Computed values

CuIn2Te4 [C2/m]; r2SCAN+rVV10; copper 3d density of states at the Fermi energy per eV per copper atom: 0.22; indium 5s density of states at the Fermi energy per eV per indium atom: 0.034; indium 5p density of states at the Fermi energy per eV per indium atom: 0.032; tellurium 5s density of states at the Fermi energy per eV per tellurium atom: 0.012; tellurium 5p density of states at the Fermi energy per eV per tellurium atom: 0.23